Computed values

hybrid DFT (HSE06) run on hexagonal Sc4TlN3 (P63/mmc) (remark: without scattering by electrons; metallic, and in good metals electrons carry most of the heat; the lattice part leaves out scattering by electrons, so may be too high) finished: a-axis lattice thermal conductivity at 300 K (BTE, HSE06) = 21.78 W m-1 K-1, HSE06 phonon thermal conductivity in the b direction at 300 K from Boltzmann transport theory = 21.78 W m-1 K-1, phonon thermal conductivity along c at 300 K from Boltzmann transport calculations with the HSE06 hybrid functional = 7.71 W m-1 K-1, average lattice thermal conductivity without isotope scattering at 300 K from the Boltzmann transport equation using HSE06 = 17.19 W m-1 K-1, largest principal value of the lattice thermal conductivity tensor at 300 K (HSE06, phonon BTE) = 21.78 W m-1 K-1
r2SCAN+rVV10 run on monoclinic C14H10HgN6S2 (C2/c) finished: electron mass parallel to the b-axis = 0.76 mₑ, electron effective mass in a direction tilted 5 degrees from the c axis = 4.5 mₑ, m_e* at 5° from the (100) plane normal = 17 mₑ